DFT results

Within r2SCAN, Y2V4Si3C3 (C2/c, monoclinic) is found to have a states at the Fermi level per eV per atom of its element (Y 4d) of 0.44, a states at the Fermi level per eV per atom of its element (V 3d) of 1.27, a states at the Fermi level per eV per atom of its element (Si 3p) of 0.13 and a states at the Fermi level per eV per atom of its element (C 2p) of 0.068.